Calculated properties

Compound & Symmetry & Functional & Remark & Net moment per formula unit [μB] \\
\hline
SnPdF6 & R-3 & DFT-r2SCAN & - & 0.00 \\
BiCrI6 & C2 & LAK & - & 3.00 \\
SnHgCa2 & Fm-3m & DFT-PBE & - & 0.00 \\
Ga9Cu37Si6 & P3 & DFT-r2SCAN & - & 0.00 \\
rock-salt EuSe & Fm-3m & DFT-PBE & - & 6.99 \\
Ti3Se & I-4 & DFT-PBEsol & - & 0.00 \\
PbCuNiF6 & P21 & DFT-r2SCAN & - & 0.00 \\
CsMg2Au2 & I4/mmm & DFT-PBE & - & 0.00 \\
GaZnTi2 & P4/mmm & DFT-r2SCAN & - & 0.00 \\
Sc2FeGd2Cl4 & Cc & DFT-r2SCAN & the magnetic order is undecided & 0.00 \\
Sc3Si & Pm-3m & DFT-PBE & - & 1.35 \\
MgZnNBr & Pmma & DFT-r2SCAN & - & 0.00 \\
TiSiS4 & C2/m & r2SCAN+rVV10 & - & 0.00 \\
ScSbS3 & P21/m & r2SCAN+D4 & - & 0.00 \\
WBaS4 & Pnna & DFT-r2SCAN & - & 0.00 \\
NbCsS3 & Cmc21 & r2SCAN+rVV10 & - & 0.00 \\